W4VTa3 in Cmmm by PET-MAD-S 1.6 (machine-learned potential) -> bulk modulus 198 GPa
BiGaPd2 in Pmmn by r2SCAN -> unscreened plasma energy of free electrons 5.87 eV, least unscreened plasma energy over polarisations 5.03 eV, lowest plasmon 10.79 eV, plasmonic quality −ε1/ε2 at 633 nm 0.51, sunlight absorbed by an opaque piece 34 %, daylight through a 10 nm film 26 %
MnY2Mg2S6 in C2/m, with the lattice vectors of Mg2Sc2MnS6 by HSE06 -> largest spin moment on one atom 4.471 μB
RhMgF6 in C2/m by r2SCAN+rVV10 -> electron mass (at 6° from a) 18 m_e, electron mass (along b) 21 m_e, electron mass (at 6° from the normal to the ab plane) 24 m_e
PtMgSr3O6 in R-3c, (01-12)-oriented surface, top layer a half layer of SrMg, then O by r2SCAN -> surface energy 1.56 J/m2
TiPbBa2O6 in Pmc2_1, (100)-oriented surface by r2SCAN -> surface energy 0.92 J/m2
C11H13N5 in C2/c by r2SCAN+rVV10 -> energy above hull 185 meV/atom, cohesive energy 4.83 eV/atom, density 1.55 g/cm³
Pt6Rh5Ru in Immm by r2SCAN -> nearest neighbours (Rh–Pt) 2.71 Å, nearest neighbours (Rh–Rh) 2.72 Å, nearest neighbours (Ru–Rh) 2.72 Å
Th2OsS in Cmcm by r2SCAN -> volume 23.7 Å³/atom
RuTaSe4 in Pmn2_1 by r2SCAN+rVV10 -> magnetic moment 0.00 μB/atom
MgV2Mo2S8 in Imm2 by time-dependent r2SCAN -> main peak of electron energy loss by TDDFT 22.1 eV
Pbcn CaB2O4(101) on Amm2 La4O4Se3(100) by r2SCAN+rVV10 -> work of separation 0.94 J/m², shortest distance across 2.35 Å, interface dipole 0.82 eV
RhFe2Ba3O9 in P6_3mc, 300 K by r2SCAN+U -> frequency below which heat is carried (50%) 54 cm-1, frequency below which heat is carried (90%) 197 cm-1
VZr2Se5S in Cm by r2SCAN+D3(BJ) -> density 5.209 g/cm³, mean distance to the nearest neighbour 2.525 Å, lattice constant a 6.324 Å, lattice constant b 11.00 Å, lattice constant c 6.053 Å, β of the conventional cell 90.32 °
Ti3Na2O7 in P2_1/m by HSE06 -> calculated band gap 4.82 eV [experimental value: optical gap 3.7 eV (pristine, undoped, UV-vis diffuse reflectance)]
Rb4SSe in P4/mmm by HSE06 -> calculated smallest direct gap 2.785 eV, shear modulus (Hill average) 7.51 GPa, Young's modulus (Hill average) 19.45 GPa, elastic constant C11 25.36 GPa, elastic constant C12 12.37 GPa, elastic constant C13 9.50 GPa
Al4Pd3NiLa2 in P-4m2 by r2SCAN -> formation energy -0.79 eV/atom
AgMg2GaSe4 in I-42m, temperature: 300, mass of: Ag, mass: 63.5 by Boltzmann equation in r2SCAN, with Ag's mass set to 63.5 -> mean lattice thermal conductivity at 300 K by the Boltzmann equation in r2SCAN, with one element's mass changed 3.19 W/(m K), lattice thermal conductivity in its best direction at 300 K by the Boltzmann equation in r2SCAN, with one element's mass changed 3.21 W/(m K), lattice thermal conductivity in its worst direction at 300 K by the Boltzmann equation in r2SCAN, with one element's mass changed 3.18 W/(m K), ratio of the best direction's lattice thermal conductivity to the worst's at 300 K by the Boltzmann equation in r2SCAN, with one element's mass changed 1.01, mean lattice thermal conductivity with one isotope of each element at 300 K by the Boltzmann equation in r2SCAN, with one element's mass changed 3.25 W/(m K), mean width of the phonons, as a share of their frequency, at 300 K by the Boltzmann equation in r2SCAN, with one element's mass changed 1.72 %
film of hexagonal WSe2(0001) on orthorhombic RuSb2(010) by r2SCAN+rVV10 -> work of separation 0.33 J/m², shortest distance across 3.45 Å, interface dipole -0.06 eV
Cd4TeSeS2 in I-42m by r2SCAN+rVV10 and r2SCAN -> largest longitudinal e 0.26 C/m², largest longitudinal d 6.1 pC/N, largest shear d 10.7 pC/N, size of hydrostatic d 0.0 pC/N, largest longitudinal g 67.9 mV m/N, largest thickness coupling k2 0.9 %
Bi2Te2Se on ZrNBr by r2SCAN+rVV10 -> binding energy 13.09 meV/Å², spacing 3.591 Å
Fe4VTi5 in R-3m by r2SCAN -> volume 13.3 Å³/atom
Th4Sb3N4 in Amm2 by r2SCAN -> electrons per atom (filled shells, Th 6d) 1.9, band centre from the Fermi level (filled shells, Th 6d) -3.09 eV, electrons per atom (filled shells, Th 5f) 0.6, band centre from the Fermi level (filled shells, Th 5f) -2.05 eV, electrons per atom (filled shells, Sb 5s) 1.7, band centre from the Fermi level (filled shells, Sb 5s) -8.98 eV
TiAl(101)/RuSi(110) (caesium chloride type) stack by r2SCAN+rVV10 -> spacing 2.24 Å
SnAlTi6 in P-6m2 by r2SCAN -> mean interband ε2 from 800 to 2500 nm 44
NiDy2As2 in P6_3/mmc by HSE06 -> undoped conductivity over relaxation time (300 K) 84 ×10¹⁸ per Ω m s, undoped conductivity over relaxation time (600 K) 88 ×10¹⁸ per Ω m s, undoped conductivity over relaxation time (900 K) 92 ×10¹⁸ per Ω m s
SnAu2SSe2 in Cmc2_1 by r2SCAN -> lowest optical phonon at the zone centre (negative if imaginary) 27.15 cm⁻¹
Si2N2O in Cmc2_1, B(Si)-C(N) by HSE06 (remark: B_Si–C_N can rearrange into a lower defect) -> net spin moment (charge 0) 0 μB, net spin moment (charge -1) 1 μB, net spin moment (charge -2) 0 μB
C8H18Cu2I2N2 in P21/c by r2SCAN+rVV10 -> mean Bader charge (N) -1.07 e, mean Bader charge (H) 0.03 e, mean Bader charge (Cu) 0.40 e, mean Bader charge (C) 0.22 e, mean Bader charge (I) -0.46 e
BaTeF6 in Fdd2 by HSE06 -> calculated band gap 7.11 eV
In2Pd3RhLa2 in P3m1 by r2SCAN -> width of hyperbolic range 0.00 eV, mean interband ε2 from 800 to 2500 nm 33
orthorhombic Ca2Ge, electrons in the conduction band by r2SCAN + spin-orbit coupling (remark: The undoped crystal's own electrons and holes change the coefficient by 10 μV/K or more up to 10¹⁸ per cm³ at 600 K and up to 10¹⁹ at 900 K, and the second set's often at heavier doping and lower temperature too. Those values hang on the gap, and on giving electrons and holes the same relaxation time. r2SCAN usually makes a gap too narrow. HSE06 gives these bands a gap of 0.74 eV) -> Seebeck coefficient at 900 K (doping 1e+18 per cm³) -256 μV/K, Seebeck coefficient at 900 K (doping 1e+19 per cm³) -381 μV/K, Seebeck coefficient at 900 K (doping 1e+20 per cm³) -232 μV/K, Seebeck coefficient at 900 K (doping 1e+21 per cm³) -113 μV/K